Calculated properties

Ti3VSi8 (space group Amm2) was studied in DFT-r2SCAN, where its unit cell volume equals 332.2 Å³ and its number of atoms in the cell equals 24.
tetragonal GeTe2 (space group No. 92) was studied in DFT-HSE06, where its unit cell volume (Z = 4) equals 423.7 Å³ and its volume per atom equals 35.30 Å³.
CoAgCu2 (space group P2) was studied in MACE-MPA-0 (machine-learned potential), where its unit cell volume equals 107.3 Å³ and its number of atoms in the cell equals 8.
tetragonal V5Ge3 (space group No. 140) was studied in revPBE+D3, where its unit cell volume equals 417.9 Å³ and its number of formula units Z equals 4.
Within DFT-r2SCAN, MgZnS2 (space group P-4m2) is found to have a unit cell volume of 84.11 Å³ and a number of atoms in the cell of 4.
Within DFT-r2SCAN, hexagonal close-packed Ir is found to have a unit cell volume (2 atoms) of 28.70 Å³.
Within DFT-r2SCAN, monoclinic RbLiN2O6 (space group No. 15) is found to have a unit cell volume of 571.2 Å³ and a number of formula units Z of 4.
Within PET-OMAD-S (machine-learned potential), hexagonal Zn6CuZr2 (space group No. 191) is found to have a unit cell volume of 138.5 Å³ and a number of atoms in the cell of 9.
tetragonal AlIn2As2Sb (space group No. 119) was studied in DFT-PBEsol, where its unit cell volume equals 338.9 Å³ and its number of formula units Z equals 2.
orthorhombic AlZn2Pt (space group No. 59) was studied in r²SCAN+rVV10, where its unit cell volume equals 112.5 Å³ and its number of formula units Z equals 2.
Within DFT-r2SCAN, monoclinic NbTaMg4N6 (space group No. 5) is found to have a unit cell volume of 249.6 Å³, a number of formula units Z of 2 and a volume per atom of 10.40 Å³.
Within DFT (LDA), cubic Rb2SiH6 (space group No. 225) is found to have a unit cell volume of 478.6 Å³ and a number of atoms in the cell of 36.
Within PET-MAD-S 1.6 (machine-learned potential), Ca4ZnBi (space group P4mm) is found to have a unit cell volume (6 atoms) of 192.6 Å³.
monoclinic ZnMgGeSi2O8 (space group No. 8) was studied in SevenNet-l3i5 (machine-learned potential), where its unit cell volume equals 288.4 Å³ and its number of atoms in the cell equals 26.
Within r²SCAN+D3(BJ), Al2SeSCl2 (space group P-1) is found to have a unit cell volume of 299.6 Å³, a number of atoms in the cell of 12 and a volume per atom of 24.97 Å³.
Within SevenNet-0 (machine-learned potential), Mg2SnSiP4 (space group I-4) is found to have a unit cell volume (16 atoms) of 374.4 Å³.
Within DFT-r2SCAN, monoclinic Zn2Ge3 (space group No. 12) is found to have a unit cell volume (10 atoms) of 176.0 Å³.
monoclinic Bi2In2Li3 (space group No. 12) was studied in vdW-DF, where its unit cell volume equals 376.7 Å³ and its number of atoms in the cell equals 14.
Within PET-OMAD-S (machine-learned potential), Mg3RhCd2 (space group P4/mmm) is found to have a unit cell volume of 109.2 Å³ and a number of formula units Z of 1.
Within DFT (LDA), monoclinic ZnPS3 (space group No. 12) is found to have a unit cell volume (20 atoms) of 372.0 Å³.
Within HSE12, orthorhombic Pt6MnCd5 (space group No. 71) is found to have a unit cell volume (Z = 2) of 402.3 Å³ and a volume per atom of 16.76 Å³.
Within r²SCAN+rVV10, rhombohedral LaCsTe2 (space group No. 166) is found to have a unit cell volume (hexagonal axes) of 514.3 Å³ and a number of atoms in the cell of 12.
Mg2RuH6 (space group Fm-3m) was studied in r²SCAN+rVV10, where its unit cell volume (Z = 4) equals 285.8 Å³.
Within DFT-HSE06, Ga4SbAsBi2 (space group I-4) is found to have a unit cell volume of 459.7 Å³ and a number of formula units Z of 2.